Simulation summary

Q: What does DFT (PBEsol) give for CrMoV2 [F-43m] (+3% (001) biaxial strain)?
A: The lowest optical phonon at the zone centre (negative if imaginary) is 225.6 cm⁻¹.

Task: estimate the DFT (PBEsol) result for ordered EuZnGe0.5Sn0.5 [P-6m2].
Answer: lowest optical phonon at the zone centre (negative if imaginary) -55.57 cm⁻¹